Computed values

Task: estimate the r2SCAN+U+rVV10 result for K2CrSnBr6 in P21/c.
Answer: K-site V_zz -0.59 ×10²¹ V/m², asymmetry parameter of the electric field gradient at K 0.22, abs(C_Q) for K 0.862 MHz, K NQR frequency ν_NQR (highest line) 0.434 MHz, Cr-site V_zz 8.85 ×10²¹ V/m² and asymmetry parameter of the electric field gradient at Cr 0.55

Task: estimate the DFT-r2SCAN result for BaAu4 in C2/m.
Answer: Ba-site V_zz -4.39 ×10²¹ V/m², asymmetry parameter of the electric field gradient at Ba 0.59, abs(C_Q) for Ba 25.0 MHz and Ba NQR frequency ν_NQR (highest line) 13.2 MHz

Task: estimate the DFT-HSE06 result for NaEuFeH6 in F-43m.
Answer: calculated bandgap energy 1.7 eV

Task: estimate the r2SCAN+rVV10 shifted to the HSE06 gap result for K2PrErSe4 in P2/m.
Answer: static refractive index n(0) 2.29, electronic part of the relative permittivity (ε_el) 5.25, real refractive index (589 nm) 2.45, static electronic birefringence 0.139, birefringence (λ = 589 nm) 0.195 and direct-transition absorption onset at α = 1 × 10⁴ cm⁻¹ 3.19 eV

Task: estimate the DFT-r2SCAN result for Fe15Ge in Cmmm.
Answer: Fe 3d PDOS at E_F (states/eV/Fe atom) 0.45, Ge 4s PDOS at E_F (states/eV/Ge atom) 0.044 and Ge 4p PDOS at E_F (states/eV/Ge atom) 0.22

Q: What does r2SCAN0 give for LaLu2TaO7 in Cmcm (ε_biax = +0.75% in the (001) plane)?
A: The strong optical absorption onset E_onset at 10 μm⁻¹ is 6.906 eV, the power reflection coefficient at 589 nm is 10.59 %, the real refractive index (589 nm) is 1.965, the imaginary refractive index (589 nm) is 0.000, the real refractive index (193 nm) is 2.429 and the imaginary refractive index (193 nm) is 0.005.

Q: What does r2SCAN+D3(BJ) give for In4Te2SeS in R3m?
A: The calculated bandgap energy is 0.6 eV.

Task: estimate the DFT-r2SCAN result for Li4PaS4 in C2/m.
Answer: NN Li–S separation 2.41 Å and NN Pa–S separation 2.71 Å

Q: What does DFT-HSE06 give for Ga3B17N18 in Amm2?
A: The formation enthalpy is -1.1 eV per atom.

Task: estimate the r2SCAN+rVV10 result for hexagonal beryllium oxide (11-20)/rhombohedral TiNb3O6(11-20).
Answer: interfacial work of separation 0.687 J m⁻², smallest cross-interface atomic separation 1.62 Å and interface dipole 0.423 eV

Q: What does DFT-HSE06 give for PbSnGe2Te4 in Cm?
A: The calculated bandgap energy is 0.8 eV.

Q: What does DFT-r2SCAN give for VRu2Rh5 in Fmm2?
A: The bare Drude plasma energy is 4.69 eV, the unscreened plasma energy (minimum over polarisation directions) is 4.04 eV, the lowest plasmon energy is 10.01 eV, the plasmonic figure of merit −ε′/ε″ at 633 nm is 0.32, the α_s (opaque sample) is 26 % and the daylight transmission at 10 nm thickness is 8 %.

Q: What does DFT-PBEsol give for Ru substituting for Ag (4-fold site) in Ag6SiSO8 in I41/amd (1 in 12) (remark: doubtful: the moment doesn't fit the electron count, so bands are partly filled on this k-mesh)?
A: The total spin moment per cell is 3.563 Bohr magnetons and the maximum local spin moment is 2.486 Bohr magnetons.

Task: estimate the WC result for Y3PtPd2Sn3 in P31m.
Answer: density of states N(E) averaged over approximately E_F ± 0.4 eV 0.397 states/eV per atom

Q: What does DD-RSH-CAM give for SbSe2 in C2/m (+2% (001) biaxial strain, out-of-plane dimension fixed)?
A: The calculated bandgap energy is 1.1 eV.

Task: estimate the DFT-HSE06 result for Ru_Sn in orthorhombic dicadmium stannate (1/4 substitution).
Answer: calculated energy gap between occupied and unoccupied states 1.371 eV and total spin moment per cell 2 Bohr magnetons

Task: estimate the SevenNet-l3i5 (machine-learned potential) result for MgZn2Sb2 in P-3m1.
Answer: cell volume per atom 24 Å^3/atom

Q: What does DFT-r2SCAN give for HfIr3Ga2 in P4/mmm?
A: The CIELAB lightness L* is 76, the a* value is -5, the CIELAB b* (+ yellow, − blue) is 2 and the CIELAB chroma C* is 5.

Q: What does r2SCAN + spin-orbit coupling give for free holes in SnSbBS4 in P21?
A: The thermoelectric power (TEP) at 300 K with doping of 1e+18 per cubic centimetre is 601 μV/K, the thermoelectric power (TEP) at 300 K with doping of 1e+19 per cubic centimetre is 403 μV/K, the thermoelectric power (TEP) at 300 K with doping of 1e+20 per cubic centimetre is 208 μV/K and the thermoelectric power (TEP) at 300 K with doping of 1e+21 per cubic centimetre is 47 μV/K.

Task: estimate the DFT-HSE06 result for H_O in a-La20Al20O60 (site-averaged) (remark: this method missed its lab check; a learned potential made the glass; only 3 of 6 sites gave a value).
Answer: vertical CTL (0 → +1) vs. VBM 3.39 eV, 0 → +1 charge transition level below the conduction band bottom, atoms fixed in the relaxed structure of charge state 0 1.88 eV, vertical CTL (-1 → 0) vs. VBM 2.73 eV and -1 → 0 charge transition level below the conduction band bottom, atoms fixed in the relaxed structure of charge state -1 2.54 eV

Task: estimate the r2SCAN+rVV10 result for F-43m SiC(110) on Fm-3m K2Se(110), fit 4.
Answer: interfacial work of separation 0.696 J m⁻², smallest cross-interface atomic separation 2.34 Å and interface dipole 2.06 eV

Task: estimate the DFT-r2SCAN result for Ni2PtGe4 in R-3m.
Answer: spectral position of the reflectivity minimum 600 nm and reflectivity at the dip 50 %

Task: estimate the r2SCAN+rVV10 with HSE06 band edges result for the hexagonal tungsten carbide (11-20)/M'-GdTaO4(001) interface (remark: this method failed a lab check: a barrier's change between two metals on one substrate; 4f levels left out).
Answer: Schottky barrier Φ_n 1.20 eV and Schottky barrier Φ_p 4.41 eV

Task: estimate the DFT-r2SCAN result for filled skutterudite SrOs4Sb12.
Answer: Sr 4d PDOS at E_F (states/eV/Sr atom) 0.19, Os 5d PDOS at E_F (states/eV/Os atom) 1.45, Sb 5s PDOS at E_F (states/eV/Sb atom) 0.019 and Sb 5p PDOS at E_F (states/eV/Sb atom) 0.66

Q: What does DFT-r2SCAN give for Si13C14P in R3?
A: The polarised reflectance contrast ΔR at 633 nm is 0 points, the imaginary part of the interband dielectric function averaged over 800–2500 nm is 0.3, the volume-normalized absorption cross-section of a small spherical particle in water, averaged over λ = 700–1350 nm is 18.4 μm² per μm³ and the volume-normalized absorption cross-section of a small spherical particle in water, averaged over λ = 400–700 nm is 2.0 μm² per μm³.

Task: estimate the DFT-r2SCAN result for LaAl(BO3)2 in R-3 (at 600 K).
Answer: frequency below which phonons contribute 50% of κ_L 73 cm⁻¹ and frequency below which phonons contribute 90% of κ_L 379 cm⁻¹

Q: What does r2SCAN+rVV10 give for K4N2Br3 in C2/c?
A: The ΔE_hull is 63 meV/atom, the cohesive energy per atom is 3.31 eV per atom and the calculated density is 2.56 g/cm³.

Task: estimate the vdW-DF-cx result for SbRuO3 in R3c (fixed SbCrO3 cell).
Answer: density of states N(E) averaged over approximately E_F ± 0.4 eV 0.584 states/eV per atom

Task: estimate the HSE12 result for the (11-20) facet of In2CoNiSb2 in R3m (6.5 Å thick layer).
Answer: density of states N(E) averaged over approximately E_F ± 0.2 eV 0.447 states/eV per atom

Task: estimate the DFT-HSE06 result for Lu5In in P4/mmm.
Answer: stiffness matrix element C33 53.86 GPa, stiffness matrix element C44 11.66 GPa, ν_VRH 0.349, polycrystalline P-wave velocity 2.636 km s⁻¹, polycrystalline shear wave velocity 1.271 km s⁻¹ and elastic-constant Debye temperature T_D 138.5 K

Q: What does DFT-r2SCAN give for ScMg2Cu in I4/mmm?
A: The calculated density is 3.35 g/cm³, the decomposition energy ΔE_d (compound minus competing phases) is 15 meV/atom, the cohesive energy per atom is 2.96 eV per atom and the DOS at E_F is 0.70 per eV per atom.

Q: What does DFT-r2SCAN give for LaAsS3 in Pna21?
A: The Fröhlich coupling constant α for electrons is 2.28, the polaron binding energy for electrons is 73 meV, the electron effective mass including polaronic renormalisation is 3.3 m0, the valence-band Fröhlich constant is 1.08, the polaron binding energy for holes is 34 meV and the polaronic hole mass is 0.57 m0.